First-principles data

Ga7Te10(01-12) grown on LaOF(100) by r²SCAN+rVV10 → ideal work of separation 0.58 J m⁻², smallest cross-interface atomic separation 1.80 Å, interfacial dipole energy 1.65 eV